First-principles data

orthorhombic LaAg<sub>3</sub>Ga (Cmcm)
functional: r²SCAN
computed bandgap energy: 0.00 eV

monoclinic C<sub>5</sub>H<sub>13</sub>Cl<sub>3</sub>N<sub>2</sub>Zn (P2<sub>1</sub>), under 4 GPa
functional: r2SCAN+rVV10
computed bandgap energy: 5.89 eV